crystal & space group & method & remark & result \\
\hline
BrCl3Cu2 & Pm, #6 & rev-vdW-DF2 & doubtful & cell volume 133.2 Å³; number of formula units Z 1 \\
tetragonal WO3 & P4/ncc & GGA-PBE & - & conventional cell volume 227.3 Å³; number of formula units Z 4 \\
SrZn2Ge2 & P-3m1 & SG4 & - & volume of the unit cell (Z = 1) 110.6 Å³ \\
cubic GeSe & - & GGA-PBEsol & - & cell volume (8 atoms) 172.1 Å³ \\
Ge2LuO7Sc & C2, #5 & GGA-PBEsol & - & unit cell volume (22 atoms) 283.2 Å³ \\
C11b CuHf2 & - & B3LYP & - & volume of the conventional unit cell 116.6 Å³; number of atoms in the cell 6 \\
MnNi & Amm2, #38 & optB88-vdW & - & cell volume 44.86 Å³; number of atoms in the cell 4; volume per atom 11.21 Å³ \\
Ba3GaO & Pm-3m, #221 & WC & - & unit-cell volume 154.8 Å³; number of formula units Z 1; volume per atom 30.96 Å³ \\
MgPd2Ga & P4/mmm & DFT-LDA & - & cell volume 58.01 Å³; number of formula units Z 1 \\
α-Si2Sr & - & PET-OMat-S (machine-learned potential) & - & cell volume V (Z = 4) 282.3 Å³ \\
CaHMgP & R-3m, #166 & HSE06 hybrid DFT & - & unit cell volume (hexagonal axes) 444.9 Å³; number of formula units Z 6 \\
Nb2Pt3S6Se4 & P3m1, #156 & rev-vdW-DF2 & - & unit cell volume 301.0 Å³; number of formula units Z 1 \\
CrNiO4 & Cmcm, #63 & DFT-LDA & - & cell volume (24 atoms) 251.2 Å³ \\
Cd2Hg2STe3 & P3m1, #156 & Stillinger-Weber (force field) & - & unit cell volume 251.1 Å³; number of formula units Z 1 \\
CuTi2TaS6 & P-31m & r2SCAN+rVV10 & - & unit cell volume (Z = 1) 175.2 Å³; volume per atom 17.52 Å³ \\
L12 Pd3Ti & Pm-3m, #221 & MEAM (force field) & - & unit cell volume (Z = 1) 59.64 Å³ \\